Ca2ZnIn2 in C2/m was studied in r2SCAN, where its Drude plasma frequency equals 3.77 eV, its rms electron group velocity at EF equals 5.23 ×10⁵ m/s, its ρ·λ equals 19.3 ×10⁻¹⁶ Ω m², its ωp,min equals 3.02 eV, its maximum plasma frequency equals 4.58 eV and its resistivity scaling figure of merit ρλ for the best axis equals 13.3 ×10⁻¹⁶ Ω m². Within r²SCAN+rVV10, Sr2Ta2O7(010)/CaS(100) is found to have an ideal work of separation (W_sep) of 0.64 J/m2, a closest atomic contact across the interface of 2.43 angstrom and an interfacial dipole energy of -0.11 eV. Within r2SCAN, SrZnIn2 in Cmcm is found to have a Drude plasma frequency of 4.32 eV, an rms electron group velocity at EF of 7.53 ×10⁵ m/s, a ρ·λ of 21.0 ×10⁻¹⁶ Ω m², an ωp,min of 4.13 eV, a maximum plasma frequency of 4.45 eV and a resistivity scaling figure of merit ρλ for the best axis of 20.1 ×10⁻¹⁶ Ω m². RuRh2Pt2 in Immm was studied in r2SCAN, where its V/N equals 14 Å^3/atom. Within HSE06, CaZnF5 in C2/c is found to have an electronic part of the relative permittivity (εel) of 3.32, a refractive index of 1.82, a birefringence Δn of 0.336, a reflectance R (hν < Eg) of 0.085 and an electronic polarisability of 10.4 Å³ per formula unit. Within r²SCAN+U+rVV10, CdI2-type nickel(IV) oxide is found to have a band-gap shift per unit pressure of -73.6 meV/GPa, a calculated hydrostatic deformation potential of the gap (dE_g/dlnV) of 3.17 eV, a calculated derivative of the smallest direct gap with respect to ln V of 2.56 eV and a bulk modulus of 43.1 GPa. Mg3PI3 in Pm was studied in r2SCAN, where its me* equals 0.25 m₀. Within r²SCAN+rVV10, LiLaBi2 in P4/nmm is found to have a C11 of 95.8 GPa, a C12 of 39.1 GPa, a C13 of 36.0 GPa, a C33 of 40.9 GPa, a C44 of 31.3 GPa and a C66 of 47.0 GPa. Within HISS, Ta3Cu2 in I4/mmm is found to have a softest optical mode frequency at q = 0 (negative if unstable) of 102.3 cm-1. SrPtGe in P213 was studied in r2SCAN, where its V/N equals 24 Å^3/atom. MnIn5I7 in Cm was studied in r²SCAN+U+rVV10, where its convex hull distance ΔE_hull equals 108 meV/atom, its D_calc equals 4.62 g/cm^3 and its E_form (SOC) equals -0.473 eV/atom. Within r2SCAN, ScZrAu in Pnma is found to have a real part of the dielectric function at 633 nm of 0.73 and an imaginary part of the relative permittivity at 633 nm of 17.